First-principles data

1. monoclinic Li₂P₂S₆ [C2/m, no. 12], conduction electrons: HSE06 + spin-orbit coupling Seebeck coefficient (1e+18 cm⁻³ doping, 300 K) -575 μV K⁻¹, Seebeck coefficient (1e+19 cm⁻³ doping, 300 K) -378 μV K⁻¹, Seebeck coefficient (1e+20 cm⁻³ doping, 300 K) -188 μV K⁻¹, Seebeck coefficient (1e+21 cm⁻³ doping, 300 K) -61 μV K⁻¹
2. tetragonal TiSc₂As₃ [I4/mmm, no. 139]: HSE06 hybrid DFT average DOS within approximately ±0.2 eV of the Fermi level 0.281 states/eV per atom
3. Ni8Si2B [C2/m]: r2SCAN meta-GGA resistivity–mean free path product along the worst axis 19.3 ×10⁻¹⁶ Ω m²
4. tetragonal AlPd₄Sr₄ [P4₂/n, no. 86]: r2SCAN meta-GGA NN Pd–Al separation 2.42 Å, NN Sr–Pd separation 3.11 Å